r²SCAN+rVV10 run on ML ZrS2 on a Co(10-10) electrode finished: unrelaxed work of separation = 1.69 J/m², spacing = 1.62 Å, work function of the contact = 4.80 eV, change of vacuum level on adding the sheet = 0.349 eV
r²SCAN+rVV10 run on ML MoSSe (S side down) on a RuO2(110) electrode finished: unrelaxed work of separation = 0.414 J/m², spacing = 2.34 Å, work function of the contact = 5.46 eV, change of vacuum level on adding the sheet = -0.758 eV
r²SCAN+rVV10 run on ML GaSe on a NbSe2 electrode finished: unrelaxed work of separation = 0.254 J/m², spacing = 3.44 Å, work function of the contact = 5.79 eV, change of vacuum level on adding the sheet = -0.344 eV
r²SCAN+rVV10 run on ML PdSe2 on an Au(110) electrode finished: unrelaxed work of separation = 1.010 J/m², spacing = 2.083 Å, work function of the contact = 5.002 eV, change of vacuum level on adding the sheet = -0.260 eV
r²SCAN+rVV10 run on ML h-BN on a 1T-TaS2 electrode finished: unrelaxed work of separation = 0.280 J/m², spacing = 3.34 Å, work function of the contact = 5.191 eV
r²SCAN+rVV10 run on ML MoSe2 on an IrTe2 electrode finished: unrelaxed work of separation = 0.343 J/m², spacing = 3.378 Å, work function of the contact = 5.082 eV, change of vacuum level on adding the sheet = -0.287 eV
r²SCAN+rVV10 run on monolayer MoS2 on Rh(100) finished: unrelaxed work of separation = 1.901 J/m², spacing = 2.174 Å, work function of the contact = 5.201 eV, change of vacuum level on adding the sheet = -0.172 eV
r²SCAN+rVV10 run on ML h-BN on a Ru(11-20) electrode finished: unrelaxed work of separation = 1.200 J/m², spacing = 2.293 Å, work function of the contact = 4.434 eV, change of vacuum level on adding the sheet = -0.745 eV
r²SCAN+rVV10 run on ML GaS on an Al(110) electrode finished: unrelaxed work of separation = 0.310 J/m², spacing = 2.98 Å, work function of the contact = 4.01 eV, change of vacuum level on adding the sheet = 0.0285 eV
r²SCAN+rVV10 run on ML SnSe2 on a NbSe2 electrode finished: unrelaxed work of separation = 0.256 J/m², spacing = 3.385 Å, work function of the contact = 5.789 eV, change of vacuum level on adding the sheet = -0.116 eV
r²SCAN+rVV10 run on ML GaTe on a Ti3C2Cl2 electrode finished: unrelaxed work of separation = 0.216 J/m², spacing = 3.616 Å, work function of the contact = 4.532 eV, change of vacuum level on adding the sheet = 0.051 eV
r²SCAN+rVV10 run on monolayer WS2 on Zn(0001) finished: unrelaxed work of separation = 0.405 J/m², spacing = 3.24 Å, work function of the contact = 4.36 eV, change of vacuum level on adding the sheet = 0.107 eV
r²SCAN+rVV10 run on ML TiS3 on a VS2 electrode finished: unrelaxed work of separation = 0.309 J/m², spacing = 3.29 Å, work function of the contact = 5.67 eV, change of vacuum level on adding the sheet = -0.139 eV
r²SCAN+rVV10 run on monolayer GaS on Co(10-10) finished: unrelaxed work of separation = 0.839 J/m², spacing = 2.089 Å, work function of the contact = 4.834 eV, change of vacuum level on adding the sheet = -0.624 eV
r²SCAN+rVV10 run on monolayer ZrSe3 on TiC(100) finished: unrelaxed work of separation = 0.571 J/m², spacing = 3.142 Å, work function of the contact = 4.603 eV, change of vacuum level on adding the sheet = 0.608 eV
r²SCAN+rVV10 run on ML SnS2 on a ZrN(100) electrode (remark: the sheet didn't stay whole) finished: unrelaxed work of separation = 2.54 J/m², spacing = 2.58 Å, work function of the contact = 2.16 eV, change of vacuum level on adding the sheet = 2.90 eV
r²SCAN+rVV10 run on ML SnSe on a NiSi2(110) electrode finished: unrelaxed work of separation = 0.722 J/m², spacing = 2.762 Å, work function of the contact = 4.962 eV, change of vacuum level on adding the sheet = -0.606 eV
r²SCAN+rVV10 run on ML TiS3 on a Re(10-10) electrode (remark: the sheet didn't stay whole) finished: unrelaxed work of separation = 5.801 J/m², spacing = 1.759 Å, work function of the contact = 4.842 eV, change of vacuum level on adding the sheet = -0.019 eV
r²SCAN+rVV10 run on ML PtSe2 on a NbS2 electrode finished: unrelaxed work of separation = 0.311 J/m², spacing = 3.194 Å, work function of the contact = 6.305 eV, change of vacuum level on adding the sheet = -0.601 eV
r²SCAN+rVV10 run on ML GaSe on an Au(111) electrode finished: unrelaxed work of separation = 0.478 J/m², spacing = 3.04 Å, work function of the contact = 5.32 eV, change of vacuum level on adding the sheet = -0.915 eV
r²SCAN+rVV10 run on ML PtTe2 on a Re(0001) electrode finished: unrelaxed work of separation = 1.71 J/m², spacing = 2.55 Å, work function of the contact = 5.12 eV, change of vacuum level on adding the sheet = -0.486 eV
r²SCAN+rVV10 run on monolayer PdS2 on MoSi2(110) (remark: the sheet didn't stay whole) finished: unrelaxed work of separation = 1.595 J/m², spacing = 2.301 Å, work function of the contact = 4.169 eV, change of vacuum level on adding the sheet = 0.877 eV
r²SCAN+rVV10 run on ML WSe2 on an Ag(100) electrode finished: unrelaxed work of separation = 0.707 J/m², spacing = 2.77 Å, work function of the contact = 4.35 eV
r²SCAN+rVV10 run on monolayer GeSe on Os(10-10) (remark: the sheet didn't stay whole) finished: unrelaxed work of separation = 3.590 J/m², work function of the contact = 5.178 eV, change of vacuum level on adding the sheet = -0.559 eV
r²SCAN+rVV10 run on ML MoSe2 on an In(101) electrode finished: unrelaxed work of separation = 0.454 J/m², spacing = 3.23 Å, work function of the contact = 3.92 eV, change of vacuum level on adding the sheet = 0.262 eV
r²SCAN+rVV10 run on ML BiOI on a Cr(110) electrode finished: unrelaxed work of separation = 0.854 J/m², spacing = 2.477 Å, work function of the contact = 5.002 eV, change of vacuum level on adding the sheet = -0.826 eV
r²SCAN+rVV10 run on ML BiOCl on an Au(111) electrode finished: unrelaxed work of separation = 0.376 J/m², spacing = 3.052 Å, work function of the contact = 5.259 eV, change of vacuum level on adding the sheet = -0.476 eV
r²SCAN+rVV10 run on ML HfS2 on a TiN(100) electrode finished: unrelaxed work of separation = 0.944 J/m², spacing = 2.786 Å, work function of the contact = 2.884 eV, change of vacuum level on adding the sheet = 2.154 eV
r²SCAN+rVV10 run on ML GaSe on an Os(0001) electrode finished: unrelaxed work of separation = 0.912 J/m², spacing = 2.469 Å, work function of the contact = 5.465 eV, change of vacuum level on adding the sheet = -1.295 eV
r²SCAN+rVV10 run on monolayer arsenene on Al(110) finished: unrelaxed work of separation = 0.722 J/m², spacing = 2.45 Å, work function of the contact = 4.117 eV
r²SCAN+rVV10 run on ML HfS2 on a Mg(0001) electrode finished: unrelaxed work of separation = 0.622 J/m², spacing = 2.47 Å, work function of the contact = 3.90 eV, change of vacuum level on adding the sheet = 1.14 eV
r²SCAN+rVV10 run on ML ZrS3 on a TaC(100) electrode finished: unrelaxed work of separation = 0.791 J/m², spacing = 2.95 Å, work function of the contact = 3.67 eV, change of vacuum level on adding the sheet = 1.00 eV